Computed values

compound	space group	system	theory	result	lab value
In<sub>2</sub>Ga<sub>4</sub>Te<sub>3</sub>Se<sub>3</sub>	Cm, monoclinic	isolated sheet, layer count 2	r²SCAN+D3(BJ)	cleaving energy 0.27 J m-2	-
Tl3TaS4	I-43m	-	r²SCAN0	calculated direct band gap 4.28 eV	optical gap = 2.6 eV (optical transmittance edge)
tetragonal scheelite bismuth orthovanadate	I4<sub>1</sub>/a, tetragonal	-	r²SCAN+U	bulk modulus B<sub>0</sub> 139 GPa	BiVO4 (C2/c): bulk modulus = 150 GPa
C10H14MnO12	C2/c	-	r²SCAN+U+rVV10	electron occupation of the 2p subshell per oxygen atom 4.7; centroid of the occupied O 2p PDOS (E<sub>VBM</sub> = 0) -5.01 eV	-